Calculated properties

hafnium nickel silicide (HfNi6Si6) [P6/mmm] / SevenNet-0 (machine-learned potential) / unit cell volume 158.6 Å³ / number of atoms in the cell 13 / volume per atom 12.20 Å³
L12 triiron aluminide [Pm-3m] / DFT (r2SCAN) / unit cell volume (Z = 1) 48.36 Å³
ordered Al0.25In0.75P0.5As0.25Sb0.25 [P1] / MACE-MPA-0+D3(BJ) (machine-learned potential) / unit cell volume 214.2 Å³ / number of atoms in the cell 8
MnPtSb [F-43m] / DFT (r2SCAN) / unit cell volume 240.2 Å³ / number of formula units Z 4